1. P-3m1 La2O3(01-11), distorted by relaxation, on Pm-3m FeCo(110): r2SCAN+rVV10 (remark: this method missed its lab check) static permittivity of the film's bulk crystal along the normal 24.1, electronic permittivity of the film's bulk crystal along the normal 4.51
2. SrF2(110) (Fm-3m)/1L-WSe2: r2SCAN+rVV10 (remark: this method missed its lab check) static permittivity of the film's bulk crystal along the normal 6.49, electronic permittivity of the film's bulk crystal along the normal 2.18
3. HfO2(100) (Pca21)/TiC(100) (Fm-3m): r2SCAN+rVV10 (remark: this method missed its lab check) static permittivity of the film's bulk crystal along the normal 18.5, electronic permittivity of the film's bulk crystal along the normal 4.67
4. BaF2(111) (Fm-3m)/Ir(110) (Fm-3m): r2SCAN+rVV10 (remark: this method missed its lab check) static permittivity of the film's bulk crystal along the normal 7.33, electronic permittivity of the film's bulk crystal along the normal 2.30
5. LaScO3(100) (Pnma)/FeCo(110) (Pm-3m): r2SCAN+rVV10 (remark: this method missed its lab check) static permittivity of the film's bulk crystal along the normal 28.2, electronic permittivity of the film's bulk crystal along the normal 4.65